| formula | space group | system | method | remark | result |
|---|---|---|---|---|---|
| BaSr₃Pd | Pm-3m | - | PET-OMat-S (machine-learned potential) | - | lowest optical phonon frequency at Γ (imaginary shown as negative) 41.75 cm-1 |
| amorphous Ti65Hf25Y10 oxide | - | - | r2SCAN+rVV10 | a learned potential made the glass | volumetric mass density 5.549 g/cm³; Young's modulus 126.541 GPa; avg. CN of cations 5.970; bond length (mean) 2.030 Å; energy of formation from the elements -3.473 eV/atom |
| Sc₄PdZnGa₂ | - | (11-20) slab, approximately 9 Å thick, {110} in cubic notation, with tin replacing the outermost gallium | DFT-r2SCAN | - | E_vac − EF 4.23 eV |
| Ba₃CdSi₂O₈ | P-3m1 | - | DFT-r2SCAN | - | minimum Si–O interatomic distance 1.60 Å; minimum Cd–O interatomic distance 2.29 Å; minimum Ba–O interatomic distance 2.48 Å |
| SnNbO₄ | Cm | - | DFT-r2SCAN | - | modulus of elasticity in shear 60.8 GPa; Young's modulus 161 GPa; Poisson's ratio σ 0.33; ρ_calc 5.76 g/cm³; bulk modulus 156 GPa; universal anisotropy index A^U 0.74 |
| Ba₃SnNb₂O₉ | P-3m1 | - | DFT-r2SCAN | - | splitting of the top two valence bands 2.26 eV |
| Bi(TeO₃)I | P2₁/c | - | r2SCAN+rVV10 | - | main component Vzz of the EFG tensor at I 20.2 ×10²¹ V/m²; quadrupole asymmetry parameter for iodine 0.72; magnitude of the I quadrupole coupling constant 336 MHz; highest I NQR frequency 93.1 MHz |
| thulium oxyiodide | P4/nmm | N_O center | r2SCAN+rVV10 with HSE06 band edges | further charges may be stable | unpaired electron count at charge 0 1; unpaired electron count at charge -1 0.00 |
| LaPtO₃ | Pbcm | (100) slab, outermost layer LaO₂, subsurface O, from the bulk band edges | DFT-HSE06 | - | conduction band minimum below the vacuum level 4.49 eV |
| β-KBiSe₂ | - | conduction electrons | r2SCAN + spin-orbit coupling | The undoped crystal's own electrons and holes change the coefficient by 10 μV/K or more up to 10¹⁸ per cm³ at 900 K, and the second set's often at heavier doping and lower temperature too. Those values hang on the gap, and on giving electrons and holes the same relaxation time. r2SCAN usually makes a gap too narrow. HSE06 gives these bands a gap of 1.17 eV | Seebeck coefficient S at room temperature and doping concentration 1e+18 cm⁻³ -359 μV K⁻¹; Seebeck coefficient S at room temperature and doping concentration 1e+19 cm⁻³ -177 μV K⁻¹; Seebeck coefficient S at room temperature and doping concentration 1e+20 cm⁻³ -63 μV K⁻¹ |
| amorphous Ga2O3 | - | I on O's site, mean over sites | DFT-r2SCAN | the same calculation in HSE06 failed its lab check; a learned potential made the glass; only 2 of 6 sites gave a value | (1+/0) level relative to the valence band maximum 3.18 eV; (0/1−) level relative to the valence band maximum 2.03 eV |
| TmPdAl | Pnma | - | DFT-r2SCAN | - | magnitude of the Al quadrupole coupling constant 4.36 MHz; highest Al NQR frequency 1.18 MHz |